{"formula": "Na4PmTb3S8", "sg": "R-3m", "xc": "r²SCAN", "formation energy relative to the convex hull [meV per atom]": 2, "mass density [g/cc]": 4.35}